Calculated properties

| Crystal | Space group | Theory | Result |
|---|---|---|---|
| Ru₂La₅Ge | #140 | r2SCAN meta-GGA | size of the Ge NMR quadrupolar coupling CQ 10.4 MHz; Ge NQR frequency ν_NQR (highest line) 1.73 MHz |
| Sc10Ge3Sb3 | P-62m | r2SCAN meta-GGA | size of the Sb NMR quadrupolar coupling CQ 138 MHz; Sb NQR frequency ν_NQR (highest line) 41.2 MHz |
| Ca2AlMoO5 | Cc | r2SCAN+U | size of the Mo NMR quadrupolar coupling CQ 5.22 MHz; Mo NQR frequency ν_NQR (highest line) 1.54 MHz |
| Cs3RbK2I6 | C2/m | r2SCAN+rVV10 | size of the K NMR quadrupolar coupling CQ 0.467 MHz; K NQR frequency ν_NQR (highest line) 0.234 MHz |
| GaInBa₂S₅ | #36 | r2SCAN+rVV10 | size of the Ga NMR quadrupolar coupling CQ 18.7 MHz; Ga NQR frequency ν_NQR (highest line) 9.75 MHz |
| PuInCsSe₃ | #11 | r2SCAN+rVV10 | size of the In NMR quadrupolar coupling CQ 128 MHz; In NQR frequency ν_NQR (highest line) 21.3 MHz |
| AgScSnSeS2 | Cmcm | r2SCAN meta-GGA | size of the S NMR quadrupolar coupling CQ 13.8 MHz; S NQR frequency ν_NQR (highest line) 6.93 MHz |